Calculated properties

PBEsol run on ScRh2NiC (P4/mmm) finished: unit cell volume (Z = 1) = 63.05 Å³
PBE run on Na8GaNbO8 (C2/m) finished: unit cell volume = 563.4 Å³, number of formula units Z = 2
AM05 run on TaNi5Al4 (P4/mmm) finished: unit cell volume = 121.2 Å³, number of atoms in the cell = 10, volume per atom = 12.12 Å³
r2SCAN run on MnPt15Al4 (P4/mmm) finished: unit cell volume = 295.2 Å³, number of formula units Z = 1, volume per atom = 14.76 Å³
r2SCAN+U run on Ni2IrO4 (Immm) finished: unit cell volume = 300.2 Å³, number of atoms in the cell = 28
r2SCAN run on 14H-SiC finished: unit cell volume = 289.3 Å³, number of atoms in the cell = 28
revPBE+D3 run on AuCl3 (P21/c) finished: unit cell volume = 414.7 Å³, number of atoms in the cell = 16, volume per atom = 25.92 Å³
SCAN+rVV10 run on K3ScNb2O8 (P-3m1) finished: unit cell volume = 223.9 Å³, number of formula units Z = 1
HSE06 run on Ta7Ni (Pm-3) finished: unit cell volume = 138.5 Å³, number of formula units Z = 1
r2SCAN run on Ba2PtCuSb2 (P-6m2) finished: unit cell volume = 177.9 Å³, number of formula units Z = 1
PBEsol run on bcc Ta finished: unit cell volume (2 atoms) = 35.34 Å³, volume per atom = 17.67 Å³
rev-vdW-DF2 run on Bi2SSeTe (C2/m) finished: unit cell volume (Z = 4) = 601.4 Å³
PBE run on ordered Zr0.5Hf0.5Cu (Pmma) finished: unit cell volume (8 atoms) = 139.1 Å³
r2SCAN+rVV10 run on Sr2Ag4SnBi3 (P-4m2) finished: unit cell volume (Z = 1) = 270.8 Å³
PET-OMat-S (machine-learned potential) run on MnP-type PdSi finished: unit cell volume = 120.4 Å³, number of atoms in the cell = 8
r2SCANh run on half-Heusler MgNiSb finished: unit cell volume = 217.6 Å³, number of formula units Z = 4
r2SCAN run on Na2TaO3 (C2/m) finished: unit cell volume (24 atoms) = 278.2 Å³
HSE06 run on Ti3Sn7O20 (Cmmm) finished: unit cell volume (60 atoms) = 690.0 Å³
r2SCAN+rVV10 run on CrVF4 (C2/m) finished: unit cell volume = 149.6 Å³, number of atoms in the cell = 12
PBE run on Tb2Au2Sn (P4/mbm) finished: unit cell volume (10 atoms) = 240.1 Å³, volume per atom = 24.01 Å³
r2SCAN run on Ti6NbV7S26 (P-3) finished: unit cell volume (Z = 1) = 764.4 Å³, volume per atom = 19.11 Å³
SOGGA run on BaRu2BGe2 (P4/mmm) finished: unit cell volume = 104.6 Å³, number of atoms in the cell = 6, volume per atom = 17.43 Å³
r2SCAN run on Eu3Cu2Zn2P4 (P-3m1) finished: unit cell volume = 214.5 Å³, number of atoms in the cell = 11
LDA run on Nb3Mo2 (I4/mmm) finished: unit cell volume = 162.2 Å³, number of formula units Z = 2, volume per atom = 16.22 Å³